Computed values

Task: estimate the DFT-HSE06 result for the C4H10N2O10Zn (100) surface [C2/c, #15] (terminated by O over 2 H, from the bulk band edges).
Answer: valence band maximum below the vacuum level 8.32 eV

Q: What does r2SCAN+rVV10 give for the (001) surface of Sb4TeSe5 [P21/c]?
A: The valence band maximum below the vacuum level is 5.23 eV.

Q: What does DFT-HSE06 give for a (11-2) slab of CaScO(AsO4) [C2/c, #15] (terminated by O over O and O, from the bulk band edges)?
A: The valence band maximum below the vacuum level is 8.67 eV.

Task: estimate the r2SCAN+rVV10 result for an atomically thin sheet of ordered MoS0.5Te1.5 [C2/m, #12] (2-layer stack).
Answer: valence band maximum below the vacuum level 4.52 eV

Q: What does PBEsol+D3(BJ) give for an atomically thin sheet of TeP2O6F2 [P-3, #147] (2-layer stack)?
A: The valence band maximum below the vacuum level is 7.33 eV.

When NiO (Fm-3m) is measured, the surface ionisation energy is 5.4 eV.
Q: What does DFT-r2SCAN give for the (100) surface of NiO [Fm-3m]?
A: The valence band maximum below the vacuum level is 4.78 eV.

Q: What does DFT-r2SCAN give for the PrCuS2 (102) surface [P2_1/c, #14] (remark: 4f levels left out)?
A: The valence band maximum below the vacuum level is 4.58 eV.

Task: estimate the DFT-HSE06 result for the (01-15) surface of Zr2Ru3Sb2 [R3m] (ending in Sb over Ru, from the bulk band edges).
Answer: valence band maximum below the vacuum level 4.07 eV

Q: What does DFT-r2SCAN give for the Sr2AlSbO6 (111) surface [Fm-3m, #225] (terminated by half a layer of Al over SrO3, from the bulk band edges)?
A: The valence band maximum below the vacuum level is 4.74 eV.

Task: estimate the DFT-HSE06 result for the (11-20) surface of Mg2ScNbO6 [R3] (ending in O over 2 O, from the bulk band edges).
Answer: valence band maximum below the vacuum level 8.10 eV

Task: estimate the MS1 result for the scandium orthovanadate (010) surface [P2/c, #13] (film 15.6 angstroms in thickness).
Answer: valence band maximum below the vacuum level 7.79 eV

Q: What does r2SCAN+rVV10 give for the Rb2Li2GeO4 (101) surface [P-1, #2]?
A: The valence band maximum below the vacuum level is 4.21 eV.

Q: What does DFT-r2SCAN give for the Zr6O11 (011) surface [Pmm2, #25] (terminated by O over O, 2 Zr, O, O, O, O, 2 Zr, O, O, O and O, from the bulk band edges)?
A: The valence band maximum below the vacuum level is 3.04 eV.

Q: What does DFT-r2SCAN give for the (010) surface of La4PdO7 [C2/m] (ending in La4PdO7 over La4PdO7, from the bulk band edges)?
A: The valence band maximum below the vacuum level is 3.99 eV.

Q: What does DFT-HSE06 give for the Mg2Ni3O8 (100) surface [C2/m, #12] (terminated by Mg over 4 O, from the bulk band edges)?
A: The valence band maximum below the vacuum level is 10.04 eV.

Q: What does r2SCAN+U give for the (011) surface of Mg2Mn(PO4)2 [P21/c] (ending in O over Mg, O, P and O, from the bulk band edges)?
A: The valence band maximum below the vacuum level is 6.60 eV.

Task: estimate the DFT-HSE06 result for the Cs3F2Cl (10-10) surface [P-3m1, #164] (film 7.6 angstroms in thickness).
Answer: valence band maximum below the vacuum level 6.68 eV

Q: What does DFT-r2SCAN give for the Sr5Ge2N6 (100) surface [C2/c, #15]?
A: The valence band maximum below the vacuum level is 2.25 eV.

Q: What does DFT-r2SCAN give for the Y2HfO5 (001) surface [Cmcm, #63] (film 5.4 angstroms in thickness)?
A: The valence band maximum below the vacuum level is 4.15 eV.

Task: estimate the r2SCAN+rVV10 result for the germanous oxide (120) surface [Pca2_1, #29] (terminated by Ge over O, from the bulk band edges).
Answer: valence band maximum below the vacuum level 5.07 eV

Task: estimate the r2SCAN+rVV10 result for the Pb3P2S8 (100) surface [P2_13, #198] (terminated by S (out of 3 S) over S, Pb, 2 S (out of 3 S) and P, from the bulk band edges).
Answer: valence band maximum below the vacuum level 6.14 eV

Q: What does r2SCAN+rVV10 give for the Li2B2O4(OH)4 (100) surface [P2_1/c, #14]?
A: The valence band maximum below the vacuum level is 6.38 eV.

Task: estimate the DFT-HSE06 result for the strontium selenite (10-1) surface [P2_1/m, #11] (terminated by Se over 2 O, from the bulk band edges).
Answer: valence band maximum below the vacuum level 6.76 eV

Q: What does DFT-HSE06 give for the Pr3SbO7 (201) surface [Cmcm, #63] (terminated by O (out of PrO2) over O (out of PrO2), PrSbO (out of PrSbO2) and PrO2, from the bulk band edges) (remark: 4f levels left out)?
A: The valence band maximum below the vacuum level is 7.55 eV.

Q: What does DFT-PBEsol give for the Ag2HgGeS3Se (010) surface [Cm, #8] (film 11.9 angstroms in thickness)?
A: The valence band maximum below the vacuum level is 5.94 eV.

Q: What does DFT-HSE06 give for the α-magnesium dihydride (110) surface (terminated by H over Mg2H2, from the bulk band edges)?
A: The valence band maximum below the vacuum level is 7.28 eV.

Q: What does DFT-r2SCAN give for the Ca2AgIO6 (011) surface [Pnnm, #58]?
A: The valence band maximum below the vacuum level is 5.52 eV.

Task: estimate the DFT-HSE06 result for the ordered Ba0.75Sr0.25S (111) surface [P4/mmm, #123] (terminated by half a layer of BaS over BaS and SrS, from the bulk band edges).
Answer: valence band maximum below the vacuum level 4.95 eV

Q: What does DFT-r2SCAN give for the rhombohedral perovskite lanthanum aluminum oxide (10-11) surface (terminated by half a layer of LaO over O, from the bulk band edges)?
A: The valence band maximum below the vacuum level is 6.14 eV.

Task: estimate the DFT-HSE06 result for the Ag2CdGeS4 (010) surface [Pmn2_1, #31] (terminated by Ag2S2 over GeS, from the bulk band edges).
Answer: valence band maximum below the vacuum level 6.12 eV

Task: estimate the DFT-HSE06 result for the Cs4PbO4 (100) surface [P2_1/c, #14] (terminated by Cs over Cs and O, from the bulk band edges).
Answer: valence band maximum below the vacuum level 3.63 eV

Task: estimate the DFT-PBEsol result for the dithallium tritelluride (010) surface [C2/c, #15] (film 12.9 angstroms in thickness).
Answer: valence band maximum below the vacuum level 4.64 eV